Compound & Space group & Functional & Electronic permittivity & Ionic permittivity & Refractive index & Birefringence & Reflectance below the gap & Electronic polarisability [Å³ per formula unit] \\
\hline
LaInWO$_{6}$ & P$\bar{3}$1c & DFT-r2SCAN & 4.48 & 34.7 & 2.12 & 0.167 & 0.128 & 16.5 \\